{"compound": "RaAl4S7", "space_group": "Pmn21", "system": "at 600 K", "method": "DFT-r2SCAN", "median free path (heat carriers) [nm]": 1.7, "median speed (heat carriers) [km/s]": 1.7, "median lifetime (heat carriers) [ps]": 1.2}
{"compound": "InCuY2S4", "space_group": "Cmcm", "system": "300 K", "method": "DFT-r2SCAN", "median free path (heat carriers) [nm]": 3.8, "median speed (heat carriers) [km/s]": 1.6, "median lifetime (heat carriers) [ps]": 2.5}